Within r²SCAN+rVV10, amorphous In65Zn18Ga11Si6 oxide (remark: a learned potential made the glass) is found to have a constant-volume specific heat (harmonic approximation, 500 K) of 0.463 J/g·K and a constant-volume specific heat (harmonic approximation, 600 K) of 0.477 J/g·K.
Within r²SCAN+rVV10, amorphous La31Ge27Ti27Ta15 oxide (remark: a learned potential made the glass) is found to have a constant-volume specific heat (harmonic approximation, 100 K) of 0.177 J/g·K, a constant-volume specific heat (harmonic approximation, 150 K) of 0.261 J/g·K, a constant-volume specific heat (harmonic approximation, 200 K) of 0.325 J/g·K, a constant-volume specific heat (harmonic approximation, 250 K) of 0.373 J/g·K, a constant-volume specific heat (harmonic approximation, 300 K) of 0.409 J/g·K and a constant-volume specific heat (harmonic approximation, 400 K) of 0.456 J/g·K.
Within r2SCAN meta-GGA, melt-quenched amorphous Fe<sub>72</sub>B<sub>23</sub>Al<sub>5</sub> (remark: a learned potential made the glass) is found to have a constant-volume specific heat (harmonic approximation, 100 K) of 0.230 J/g·K, a constant-volume specific heat (harmonic approximation, 150 K) of 0.338 J/g·K, a constant-volume specific heat (harmonic approximation, 200 K) of 0.405 J/g·K, a constant-volume specific heat (harmonic approximation, 250 K) of 0.449 J/g·K, a constant-volume specific heat (harmonic approximation, 300 K) of 0.478 J/g·K and a constant-volume specific heat (harmonic approximation, 400 K) of 0.512 J/g·K.
Within r²SCAN+rVV10, glassy Al<sub>2</sub>O<sub>3</sub>-Y<sub>2</sub>O<sub>3</sub> (molar ratio 60:40) (remark: a learned potential made the glass) is found to have a constant-volume specific heat (harmonic approximation, 500 K) of 0.711 J/g·K and a constant-volume specific heat (harmonic approximation, 600 K) of 0.742 J/g·K.
melt-quenched amorphous Ta<sub>46</sub>Ti<sub>44</sub>Ni<sub>10</sub> was studied in r2SCAN meta-GGA (remark: a learned potential made the glass; some cells are partly ordered), where its constant-volume specific heat (harmonic approximation, 500 K) equals 0.222 J/g·K and its constant-volume specific heat (harmonic approximation, 600 K) equals 0.223 J/g·K.
glassy ZrO<sub>2</sub>-SiO<sub>2</sub> (molar ratio 51:49) was studied in r²SCAN+rVV10 (remark: a learned potential made the glass), where its constant-volume specific heat (harmonic approximation, 500 K) equals 0.680 J/g·K and its constant-volume specific heat (harmonic approximation, 600 K) equals 0.714 J/g·K.
glassy Al<sub>0.52</sub>Hf<sub>0.32</sub>Si<sub>0.16</sub>O<sub>1.49</sub>N<sub>0.17</sub> was studied in r²SCAN+rVV10 (remark: a learned potential made the glass), where its constant-volume specific heat (harmonic approximation, 100 K) equals 0.151 J/g·K, its constant-volume specific heat (harmonic approximation, 150 K) equals 0.243 J/g·K, its constant-volume specific heat (harmonic approximation, 200 K) equals 0.323 J/g·K, its constant-volume specific heat (harmonic approximation, 250 K) equals 0.387 J/g·K, its constant-volume specific heat (harmonic approximation, 300 K) equals 0.437 J/g·K and its constant-volume specific heat (harmonic approximation, 400 K) equals 0.506 J/g·K.
melt-quenched amorphous Mo<sub>62</sub>B<sub>28</sub>Si<sub>10</sub> was studied in r2SCAN meta-GGA (remark: a learned potential made the glass), where its constant-volume specific heat (harmonic approximation, 100 K) equals 0.157 J/g·K, its constant-volume specific heat (harmonic approximation, 150 K) equals 0.223 J/g·K, its constant-volume specific heat (harmonic approximation, 200 K) equals 0.266 J/g·K, its constant-volume specific heat (harmonic approximation, 250 K) equals 0.296 J/g·K, its constant-volume specific heat (harmonic approximation, 300 K) equals 0.316 J/g·K and its constant-volume specific heat (harmonic approximation, 400 K) equals 0.340 J/g·K.
Within r²SCAN+rVV10, glassy HfO<sub>2</sub>-SiO<sub>2</sub>-ZrO<sub>2</sub> (molar ratio 67:27:6) (remark: a learned potential made the glass) is found to have a constant-volume specific heat (harmonic approximation, 100 K) of 0.132 J/g·K, a constant-volume specific heat (harmonic approximation, 150 K) of 0.198 J/g·K, a constant-volume specific heat (harmonic approximation, 200 K) of 0.250 J/g·K, a constant-volume specific heat (harmonic approximation, 250 K) of 0.291 J/g·K, a constant-volume specific heat (harmonic approximation, 300 K) of 0.323 J/g·K and a constant-volume specific heat (harmonic approximation, 400 K) of 0.366 J/g·K.
Within r²SCAN+rVV10, glassy TiO<sub>2</sub>-Bi<sub>2</sub>O<sub>3</sub>-WO<sub>3</sub> (molar ratio 89.5:5.3:5.3) (remark: a learned potential made the glass) is found to have a constant-volume specific heat (harmonic approximation, 100 K) of 0.200 J/g·K, a constant-volume specific heat (harmonic approximation, 150 K) of 0.319 J/g·K, a constant-volume specific heat (harmonic approximation, 200 K) of 0.413 J/g·K, a constant-volume specific heat (harmonic approximation, 250 K) of 0.485 J/g·K, a constant-volume specific heat (harmonic approximation, 300 K) of 0.537 J/g·K and a constant-volume specific heat (harmonic approximation, 400 K) of 0.605 J/g·K.
glassy Te<sub>38</sub>Se<sub>31</sub>Sb<sub>19</sub>Ge<sub>12</sub> was studied in r²SCAN+rVV10 (remark: a learned potential made the glass), where its constant-volume specific heat (harmonic approximation, 500 K) equals 0.235 J/g·K and its constant-volume specific heat (harmonic approximation, 600 K) equals 0.236 J/g·K.
Within r²SCAN+rVV10, amorphous C80Si20 at 3.013 g/cm³ (remark: a learned potential made the glass) is found to have a constant-volume specific heat (harmonic approximation, 500 K) of 1.11 J/g·K and a constant-volume specific heat (harmonic approximation, 600 K) of 1.23 J/g·K.